DFT results

Task: estimate the r2SCAN+rVV10 result for the silver copper tantalum telluride Ag2CuTaTe4 (P-42m).
Answer: mass per unit volume 6.79 g/cm³, energy relative to competing phases -4 meV/atom and cohesive energy E<sub>c</sub> 3.85 eV atom⁻¹

Q: What does r2SCAN+rVV10 give for ordered RbSe<sub>0.25</sub>S<sub>0.75</sub> (Cmmm)?
A: The mass per unit volume is 2.86 g/cm³, the energy relative to competing phases is 24 meV/atom and the cohesive energy E<sub>c</sub> is 2.99 eV atom⁻¹.

Q: What does r2SCAN+U+rVV10 give for NaNi<sub>2</sub>AlO<sub>6</sub> (Pmm2)?
A: The mass per unit volume is 3.94 g/cm³ and the energy relative to competing phases is 54 meV/atom.

Q: What does r²SCAN give for Fe<sub>69</sub>Ti<sub>14</sub>P<sub>17</sub> metallic glass (at.%) (remark: a learned potential made the glass; some cells are partly ordered)?
A: The dens. is 6.69 g/cm³.

Q: What does r²SCAN give for VNi<sub>12</sub>AuZn<sub>2</sub> (I4/mmm)?
A: The mass per unit volume is 9.95 g/cm³, the energy relative to competing phases is 50 meV/atom, the cohesive energy E<sub>c</sub> is 4.27 eV atom⁻¹ and the total density of states (TDOS) at E<sub>F</sub> is 0.73 per eV per atom.

Q: What does r²SCAN give for Zr7B3 (P63mc)?
A: The mass per unit volume is 6.29 g/cm³, the energy relative to competing phases is 146 meV/atom, the cohesive energy E<sub>c</sub> is 6.17 eV atom⁻¹ and the total density of states (TDOS) at E<sub>F</sub> is 0.41 per eV per atom.

Q: What does r2SCAN+U give for perovskite thulium cobaltite (remark: 4f levels left out)?
A: The mass per unit volume is 9.22 g/cm³.

Task: estimate the r²SCAN result for NbNiSi (P-62m).
Answer: mass per unit volume 7.39 g/cm³, cohesive energy E<sub>c</sub> 5.92 eV atom⁻¹ and total density of states (TDOS) at E<sub>F</sub> 0.799 per eV per atom

Q: What does r²SCAN give for Zr<sub>50</sub>Nb<sub>29</sub>Ta<sub>14</sub>Ni<sub>7</sub> metallic glass (at.%) (remark: a learned potential made the glass)?
A: The mass density ρ<sub>m</sub> is 8.369 g/cm³, the average CN is 12.537, the mean nearest-neighbour bond distance is 3.083 Å and the formation energy per atom is 0.100 eV atom⁻¹.

Task: estimate the PBEsol result for the scandium manganese carbide Sc3MnC4 (Immm).
Answer: mass per unit volume 4.53 g/cm³, energy relative to competing phases -13 meV/atom and total density of states (TDOS) at E<sub>F</sub> 0.30 per eV per atom

Q: What does r²SCAN give for Ti<sub>60</sub>Ta<sub>20</sub>Zr<sub>20</sub> metallic glass (at.%) (remark: a learned potential made the glass; some cells are partly ordered)?
A: The dens. is 7.38 g/cm³.

Task: estimate the r²SCAN result for MnIn<sub>2</sub>Ti<sub>2</sub>S<sub>6</sub> (C2/m).
Answer: mass per unit volume 4.01 g/cm³

Task: estimate the r²SCAN result for Sr<sub>3</sub>As<sub>2</sub> (Cmcm) (nonmagnetic calculation).
Answer: mass per unit volume 4.02 g/cm³ and cohesive energy E<sub>c</sub> 3.52 eV atom⁻¹

Q: What does HSE06 give for Rb<sub>2</sub>ZnO<sub>2</sub> (I4/mmm)?
A: The mass per unit volume is 3.763 g/cm³, the mean distance to the closest neighbouring atom is 2.177 Å, the lattice parameter a is 4.170 Å, the cell parameter along the c axis is 13.62 Å and the Rb-site bond length averaged over the 5 nearest neighbours is 2.954 Å.

Task: estimate the r2SCAN+rVV10 result for a-Ag<sub>12</sub>Ge<sub>26</sub>Si<sub>25</sub>Se<sub>37</sub> (at.%) (remark: a learned potential made the glass).
Answer: mass density ρ<sub>m</sub> 4.763 g/cm³, E-modulus 45.540 GPa, average CN 3.710, mean nearest-neighbour bond distance 2.503 Å and formation energy per atom -0.035 eV atom⁻¹

Task: estimate the r²SCAN result for NiRhAl<sub>2</sub> (R3m).
Answer: mass per unit volume 6.607 g/cm³, mean distance to the closest neighbouring atom 2.452 Å, lattice parameter a 2.775 Å, cell parameter along the c axis 24.37 Å and Rh-site bond length averaged over the 12 nearest neighbours 2.671 Å